Mg2B5 in P6/m was studied in r2SCAN meta-GGA, where its volume of the unit cell equals 198.7 Å³, its number of atoms in the cell equals 21 and its volume per atom equals 9.460 Å³.
Within r2SCANh, Pb3Mg3(TeO6)(PO4)2 in P321 is found to have a volume of the unit cell (23 atoms) of 318.8 Å³.
Within r2SCAN meta-GGA, MnPd15AsS15 in P1 is found to have a volume of the unit cell of 563.2 Å³, a number of atoms in the cell of 32 and a volume per atom of 17.60 Å³.
BaHgOSe in No. 6 was studied in SevenNet-l3i5 (machine-learned potential), where its volume of the unit cell equals 406.7 Å³ and its number of formula units Z equals 4.
Within HSE06 hybrid DFT, Al2TiO5 in Pnnm is found to have a volume of the unit cell of 373.4 Å³ and a number of atoms in the cell of 32.
potassium dithioferrate in No. 119 was studied in DFT (PBE), where its volume of the unit cell equals 180.6 Å³ and its number of atoms in the cell equals 8.
W2Zr2S5Se3 in No. 156 was studied in r2SCAN+rVV10, where its volume of the unit cell equals 258.5 Å³, its number of formula units Z equals 1 and its volume per atom equals 21.54 Å³.
Within r2SCAN+rVV10, yttrium metaborate in No. 15 is found to have a volume of the unit cell (Z = 4) of 378.4 Å³.
Ba3B2Se6 in No. 15 was studied in r2SCAN+rVV10, where its volume of the unit cell (Z = 4) equals 1236 Å³.
Mo2GaC MAX phase in No. 194 was studied in r2SCAN meta-GGA, where its volume of the unit cell (Z = 2) equals 105.9 Å³.
titanium vanadium carbide (TiV4C) in No. 129 was studied in r2SCAN meta-GGA, where its volume of the unit cell equals 152.4 Å³ and its number of formula units Z equals 2.
Within DFT (PBEsol), intermetallic RuCo2Al3 in No. 123 is found to have a volume of the unit cell of 71.73 Å³, a number of atoms in the cell of 6 and a volume per atom of 11.96 Å³.
Within r2SCAN meta-GGA, Pb4Cd3Te3Se4 in No. 8 is found to have a volume of the unit cell of 820.9 Å³ and a number of atoms in the cell of 28.
Within DFT (PBEsol), strontium palladium phosphide (SrPdP) in No. 194 is found to have a volume of the unit cell (Z = 2) of 128.6 Å³ and a volume per atom of 21.44 Å³.
Within r2SCAN meta-GGA, Ge2MoN4 in No. 173 is found to have a volume of the unit cell of 231.6 Å³, a number of formula units Z of 2 and a volume per atom of 16.54 Å³.
Within r2SCAN meta-GGA, Ba2Y2Ag2S2Te3Se in No. 8 is found to have a volume of the unit cell (24 atoms) of 689.6 Å³.
FeRhAs in Pnma was studied in r2SCAN meta-GGA, where its volume of the unit cell (Z = 4) equals 172.3 Å³.
Within r2SCAN meta-GGA, TiNi4Ga in C2/m is found to have a volume of the unit cell of 140.4 Å³ and a number of formula units Z of 2.
Within DFT (PBEsol), ZnInGaSe2Te2 in No. 5 is found to have a volume of the unit cell (14 atoms) of 397.7 Å³.
LiBeBO3 in No. 21 was studied in r2SCAN meta-GGA, where its volume of the unit cell equals 166.1 Å³ and its number of formula units Z equals 4.
Within r2SCAN meta-GGA, intermetallic TaRu2 in No. 62 is found to have a volume of the unit cell of 180.2 Å³, a number of atoms in the cell of 12 and a volume per atom of 15.02 Å³.
Within PET-OMat-S (machine-learned potential), cerium copper germanide (CeCuGe) in No. 194 is found to have a volume of the unit cell of 123.5 Å³, a number of formula units Z of 2 and a volume per atom of 20.59 Å³.
Within r2SCAN meta-GGA, Zr4C3Cl2 in No. 164 is found to have a volume of the unit cell of 146.8 Å³, a number of atoms in the cell of 9 and a volume per atom of 16.31 Å³.
thortveitite (Sc2Si2O7) in C2/m was studied in DFT-LDA, where its volume of the unit cell equals 246.4 Å³ and its number of formula units Z equals 2.